Formula	Symmetry	Method	Effective mass of electrons [m_0]
Rb12O5F2	C2/m	r2SCAN+rVV10	0.41
Ra3Ti2O7	I4/mmm	DFT (r2SCAN)	0.77
Ni2GeF8	C2/m	r2SCAN+U	5.80
K2LiGeCl5	Cmc2_1	r2SCAN+rVV10	2.20